{"formula": "Ag2Sc2HfS6", "sg": "P-31m", "case": "sulfur-site vacancy", "xc": "r2SCAN with HSE06 band edges", "remark": "further charges may be stable; The perfect crystal gains by a distortion that a defect or a carrier set off in another calculation, so it is probably unstable at 0 K, and these numbers are for the undistorted form", "zero-phonon line (ZPL) for hole capture at q = +1 [eV]": 1.35, "relaxation energy for hole capture in charge state +1 [eV]": 1.40}
{"formula": "MgSiAsP", "sg": "I212121", "case": "As vacancy", "xc": "r2SCAN with HSE06 band edges", "ZPL (e⁻ capture at q = +1) [eV]": 1.01, "reorganisation energy λ for electron capture by a centre of charge +1 [eV]": 0.28, "average vibrational quantum for electron capture by a centre of charge +1 [meV]": 32, "Huang–Rhys factor S (lower bound, electron capture, q = +1)": 8.7, "classical barrier for nonradiative electron capture in the +1 charge state [eV]": 0.49, "PL peak position for radiative electron capture by the +1 charge state [eV]": 0.74}
{"formula": "potassium tellurite", "sg": "P-3", "case": "fluorine substituting for oxygen", "xc": "r2SCAN with HSE06 band edges", "zero-phonon line (ZPL) for hole capture at q = -1 [eV]": 2.92, "relaxation energy for hole capture in charge state -1 [eV]": 0.78, "average phonon energy for hole capture in charge state -1 [meV]": 52, "classical activation energy for non-radiative capture of a hole by the defect with charge -1 [eV]": 1.46, "free-to-bound emission peak (radiative hole capture, initial q = -1) [eV]": 2.14, "free-to-bound emission linewidth at room temperature (hole capture in charge state -1) [eV]": 0.54}
{"formula": "YPS4", "sg": "I41/acd", "case": "Mg on Y's site, site 8a at 0 0.25 0.38", "xc": "r2SCAN with HSE06 band edges", "ZPL (e⁻ capture at q = 0) [eV]": 2.43, "reorganisation energy λ for electron capture by a centre of charge 0 [eV]": 0.51, "average vibrational quantum for electron capture by a centre of charge 0 [meV]": 38, "classical barrier for nonradiative electron capture in the 0 charge state [eV]": 1.78, "PL peak position for radiative electron capture by the 0 charge state [eV]": 1.91, "FWHM at room temperature of the luminescence from electron capture by a centre of charge 0 [eV]": 0.42}